Calculated properties

[r2SCAN] In2Au5Ge (space group P1): average partial charge on gold by Bader partitioning = -0.41 e, average partial charge on indium by Bader partitioning = 0.80 e, average partial charge on germanium by Bader partitioning = 0.47 e